Compound; Space group; Method; Result
rhombohedral AlF3; R-3m, #166; DFT-PBEsol; "cell volume (hexagonal axes) 140.9 Å³; number of formula units Z 3; volume per atom 11.74 Å³"
orthorhombic CsK2CdF5; Immm, #71; hybrid DFT (HSE06); "cell volume (Z = 2) 359.7 Å³; volume per atom 19.98 Å³"
monoclinic CuHgF5; C2/m, #12; DFT-PBEsol; cell volume (14 atoms) 191.4 Å³
cubic TcIr7; Fm-3m, #225; DFT (r2SCAN); "cell volume 453.4 Å³; number of atoms in the cell 32"
SrCa2Cr3Ni3P6; F222; MACE-MPA-0 (machine-learned potential); "cell volume (Z = 4) 995.7 Å³; volume per atom 16.60 Å³"
monoclinic InSiTe2S; C2, #5; r2SCAN+D3(BJ)-ATM; cell volume (Z = 4) 571.9 Å³
rhombohedral YCoO3; R-3c, #167; CHGNet 0.3.0 (machine-learned potential); "cell volume (hexagonal axes) 322.1 Å³; number of formula units Z 6"
Lu3ScS8; P1; vdW-DF2; "cell volume 273.4 Å³; number of formula units Z 1"
trigonal Ta2WVO8; P3m1, #156; r2SCAN+rVV10; "cell volume 138.9 Å³; number of formula units Z 1; volume per atom 11.58 Å³"
hexagonal MgZn2O3; P6_3mc, #186; rigid-ion Morse (force field); "cell volume 141.3 Å³; number of atoms in the cell 12; volume per atom 11.77 Å³"
Ga2Al2P3Sb; Amm2; PET-MAD-S 1.6 (machine-learned potential); cell volume (16 atoms) 359.1 Å³
Ti2CoCu; I4/mmm; PET-OMat-S (machine-learned potential); "cell volume 221.7 Å³; number of atoms in the cell 16"
chalcopyrite CuGaTe2; I-42d, #122; DFT-PBEsol; cell volume (16 atoms) 428.8 Å³
cubic Cs3ScI6; Fm-3m, #225; SevenNet-0 (machine-learned potential); "cell volume 2207 Å³; number of formula units Z 4; volume per atom 55.18 Å³"
trigonal Ga2NSb; P3m1, #156; DFT-PBE; "cell volume (4 atoms) 79.00 Å³; volume per atom 19.75 Å³"
Nb3Co3B; Fd-3m; DFT-PBE; cell volume (Z = 16) 1505 Å³